According to OFR2, Pb3MgSe2Te2 [R3m] has a cell volume V (hexagonal axes) of 693.5 Å³, a number of atoms in the cell of 24 and a volume per atom of 28.90 Å³.
According to PET-OMat-S (machine-learned potential), GaAl₂Sb₃ [I4̄m2] has a cell volume V of 362.0 Å³ and a number of atoms in the cell of 12.
At the r2SCAN+rVV10 level, PbPuCl₆ [R3̄] shows a cell volume V (hexagonal axes, Z = 3) of 707.3 Å³.
At the r2SCAN level, B2 BePd [Pm3̄m] shows a cell volume V (Z = 1) of 22.25 Å³.
At the HSE06 level, IrInO₄ [P2₁/c] shows a cell volume V (Z = 2) of 139.4 Å³ and a volume per atom of 11.62 Å³.
At the PBEsol level, NaCuVN2 [P-4m2] shows a cell volume V (5 atoms) of 66.14 Å³.
At the r2SCAN level, ZnCoF₆ [R3̄] shows a cell volume V (hexagonal axes) of 287.5 Å³ and a number of formula units Z of 3.
According to PBEsol, Co5CuAl6 [Cmmm] has a cell volume V of 276.4 Å³ and a number of formula units Z of 2.
At the HSE06+D3 level, Ag2ZnSnTe4 [I-4] shows a cell volume V (16 atoms) of 489.8 Å³.
According to rVV10, C₅H₄N₂O₃Se₂ [P1̄] has a cell volume V of 376.1 Å³ and a number of atoms in the cell of 32.
According to r2SCAN, Zr6Ni16Ge7 [Fm-3m] has a cell volume V (Z = 4) of 1549 Å³ and a volume per atom of 13.35 Å³.
According to LDA, PbSnO₂ [R3m] has a cell volume V (hexagonal axes) of 209.8 Å³ and a number of formula units Z of 3.
According to r2SCAN+rVV10, Rb₄La₃BiSe₈ [R3̄m] has a cell volume V (hexagonal axes, Z = 3) of 1591 Å³ and a volume per atom of 33.14 Å³.
According to PBEsol, HgSO₄ [Pmn2₁] has a cell volume V (12 atoms) of 154.2 Å³.
According to r2SCAN, Be₂B₂O₅ [Cmc2₁] has a cell volume V of 256.7 Å³ and a number of atoms in the cell of 36.
According to r2SCAN, Cd5OS4 [I-4m2] has a cell volume V of 463.0 Å³ and a number of atoms in the cell of 20.
According to r2SCAN, HfZrZnIn [I4/mmm] has a cell volume V (16 atoms) of 317.0 Å³.
According to r2SCAN, ordered Sn₀.₆Si₀.₃Ge₀.₁ [R3m] has a cell volume V (hexagonal axes) of 872.2 Å³ and a number of atoms in the cell of 30.
At the r2SCAN+SOC level, Sr₅Mg [P6̄m2] shows a cell volume V (6 atoms) of 309.7 Å³ and a volume per atom of 51.62 Å³.
According to PBE, K₂SbNbO₆ [Fm3̄m] has a cell volume V of 531.7 Å³ and a number of formula units Z of 4.
According to r2SCAN+rVV10, Si₂H₂S [Cmcm] has a cell volume V (Z = 4) of 359.8 Å³.
According to OFR2, Zr₂PdN [R3m] has a cell volume V (hexagonal axes, 12 atoms) of 185.2 Å³.
At the PBEsol level, Hf₂MnPt₉ [I4/mmm] (remark: not the ground state) shows a cell volume V (Z = 4) of 741.4 Å³.
At the r2SCAN level, NaScTe₂ [R3̄m] shows a cell volume V (hexagonal axes, Z = 3) of 347.2 Å³ and a volume per atom of 28.93 Å³.